r²SCAN+rVV10 predicts that C9H19Br2N3O5Pt (P-1) has a heat of formation of -0.42 eV/atom.
DFT-r2SCAN gives tetragonal Th4CN3 (I4/mmm) a ρ_calc of 11.44 g cm⁻³, an E_hull (compound itself excluded from the hull) of 2 meV/atom, an E_coh of 7.14 eV/atom and a DOS at the Fermi level of 0.42 per eV per atom.